Q: What does r2SCAN give for Cd3Au3Ag2 in C2/m (remark: doubtful: two programs disagree under PBEsol)?
A: The ΔE_mix vs. Cmmm Au3Ag and Cmmm Cd3Ag is -129.2 meV per atom.